{"compound": "Rb3KSn2I12", "space_group": "P1", "method": "r2SCAN", "mean distance from Rb to its 8 nearest neighbours [Å]": 3.847}
{"compound": "triclinic C32H30O8S2", "space_group": "P-1, No. 2", "system": "pressure: 1.5 GPa", "method": "HISS", "computed smallest direct gap [eV]": 1.273, "hole mass (harmonic mean over directions) [m_e]": 6.072}
{"compound": "triclinic Br8H2KRe", "space_group": "P-1, No. 2", "method": "r2SCAN+rVV10", "net magnetic moment [μB/atom]": 0.17}
{"compound": "triclinic C10H26IKN2O6", "space_group": "P-1, No. 2", "method": "r2SCAN+rVV10", "hole mass (at 9° from [110]) [m_e]": 8.9, "hole mass (at 8° from [1−10]) [m_e]": 12}
{"compound": "half-Heusler FeTeTi", "method": "r2SCAN", "electron Frohlich coupling": 0.349, "electron polaron binding [meV]": 16, "electron polaron mass [m_e]": 0.75, "hole Frohlich coupling": 0.451, "hole polaron binding [meV]": 20, "hole polaron mass [m_e]": 1.3}
{"compound": "monoclinic La3NiSn3", "space_group": "C2/m, No. 12", "method": "r2SCAN", "field gradient Vzz (Ni) [×10²¹ V/m²]": 1.36, "field gradient's asymmetry (Ni)": 0.52, "quadrupole coupling size (Ni) [MHz]": 5.32, "highest NQR line (Ni) [MHz]": 2.78}
{"compound": "triclinic Co2Sn13", "space_group": "P-1, No. 2", "method": "PBEsol+DMFT at 600 K with a fixed double counting, paramagnetic", "paramagnet's gap by DMFT [eV]": 0.0, "mass enhancement by DMFT": 1.09, "electronic heat capacity coefficient γ by DMFT, per formula unit [mJ/(mol K²)]": 14.8, "instantaneous local moment by DMFT [μB]": 1.344, "lasting local moment by DMFT [μB]": 0.07}
{"compound": "monoclinic PdSe4V", "space_group": "Cm, No. 8", "method": "r2SCAN+rVV10", "site moments (V) [μB]": 1.16}
{"compound": "BaBe2Si2O7", "space_group": "Pnma", "method": "r2SCAN", "field gradient Vzz (Ba) [×10²¹ V/m²]": -5.52, "field gradient's asymmetry (Ba)": 0.34, "quadrupole coupling size (Ba) [MHz]": 31.5, "highest NQR line (Ba) [MHz]": 16.1, "field gradient Vzz (Be) [×10²¹ V/m²]": -0.22, "field gradient's asymmetry (Be)": 0.45}
{"compound": "rhombohedral Ba2Ga6PtRu", "space_group": "R-3m, No. 166", "system": "99Ru Mössbauer resonance", "method": "r2SCAN", "isomer shift against Ru metal (Ru) [mm/s]": -0.35, "quadrupole coupling (Ru) [mm/s]": -0.08, "field gradient Vzz (Ru) [×10²¹ V/m²]": -1.08, "field gradient's asymmetry (Ru)": 0.00}
{"compound": "tetragonal Al5Mn3", "space_group": "I4/mmm, No. 139", "method": "r2SCAN", "formation energy [eV/atom]": -0.28}
{"compound": "orthorhombic O3SrZn2", "space_group": "Immm, No. 71", "method": "PBEsol", "hole mass (harmonic mean over directions) [m_e]": 1.005, "shear modulus (Hill average) [GPa]": 57.58, "Young's modulus (Hill average) [GPa]": 150.8, "Poisson's ratio (Hill average)": 0.309, "longitudinal speed of sound in a polycrystal [km/s]": 5.869}